{"formula": "intermetallic Cu2Al", "sg": "Immm, orthorhombic", "xc": "DFT (PBEsol)", "cell volume (6 atoms) [Å³]": 73.60}
{"formula": "CsGa5Sb6 (cesium gallium antimonide)", "sg": "Pnn2, orthorhombic", "xc": "r²SCAN+rVV10", "cell volume (Z = 4) [Å³]": 1512}